Calculated properties

Calculations on Ca2MnWO6 [P21/c] with r²SCAN+U shifted to the HSE06 gap yield an energy at which direct absorption first reaches 1 per micrometre of 3.16 eV, a calculated onset energy in excess of the band gap E_g of 0.09 eV, an energy at which direct absorption first reaches 10 per micrometre of 3.39 eV, an α at 589 nm (direct transitions only) of 0.00 per μm and an ideal solar cell efficiency η (thickness L = 0.5 μm, direct absorption) of 3.1 %.